{"compound": "Ta6FeBi2", "space_group": "P-62m", "method": "r2SCAN-L", "ΔHf [eV per atom]": 0.32}
{"compound": "GaRu3La3", "space_group": "Cmcm, orthorhombic", "method": "r2SCAN", "ΔHf [eV per atom]": -0.34}